Computed values

r2SCAN+SOC run on C1 S3 Sc4 (space group I4/mmm, #139) finished: ΔEf = -1.84 eV/atom
r2SCAN+rVV10 run on F6 Ge1 Li1 Sb1 (space group P3, #143) finished: ΔEf = -2.56 eV/atom